Simulation summary

Compound & Symmetry & Functional & Result \\
\hline
Cl₆CuSn & No. 148 & GGA-PBEsol & unit cell volume (hexagonal axes, 24 atoms) 534.9 Å³ \\
molybdic anhydride (MoO₃) & No. 2 & r²SCAN & unit cell volume 427.8 Å³; number of atoms in the cell 32 \\